{"formula": "Pb₇EuTh₈Cl₄₈", "sg": "P-3, trigonal", "xc": "r2SCAN+rVV10", "mass per unit volume [g/cm^3]": 4.31, "E_compound − E_competing phases [meV/atom]": 76, "E_coh per atom [eV atom⁻¹]": 4.31}
{"formula": "Mn₂CoSn", "sg": "F-43m, cubic", "case": "manganese-site nickel (next to 4 Co and 4 Mn), 1 in 16", "xc": "PBEsol", "remark": "doubtful: the cells may be in different spin or electronic states, so their differences needn't come from the stated change", "unit-cell parameter a [angstrom]": 5.925, "⟨dNN⟩ (dopant site, 8-fold coordination) [angstrom]": 2.606, "relative change in volume per atom [%]": 0.393}
{"formula": "body-centered cubic W(100)/SiO₂(001) [P4₁2₁2]", "xc": "r2SCAN+rVV10", "shortest interfacial contact distance [angstrom]": 2.02}
{"formula": "PrIrP", "sg": "I4₁md, tetragonal", "xc": "r2SCAN", "absorptive part of the interband relative permittivity at 3 eV": 9.5, "absorptive part of the interband relative permittivity at 5 eV": 9.3}